First-principles data

Compound & Space group & Method & net magnetic moment μ [Bohr magnetons per atom] \\
\hline
H₄Na₂Pt & I4/mmm, no. 139 & r²SCAN & 0.00 \\
IRhRuY₂ & P6₃mc, no. 186 & r2SCAN+rVV10 & 0.00 \\
AlBS₄ & C2/m, no. 12 & r²SCAN & 0.00 \\
pyrite-type OsSe₂ & - & GGA-PBE & 0.00 \\
LiNaO₆Os₂ & R32, no. 155 & r²SCAN & 0.00 \\
BaCo2(PO4)2 & P-3 & r2SCAN+U & 0.00 \\
Ba2CoAs2 & C2/m & r2SCAN+rVV10 & 0.00 \\
Ca₄Ga₃ & P4/nmm, no. 129 & r²SCAN & 0.13 \\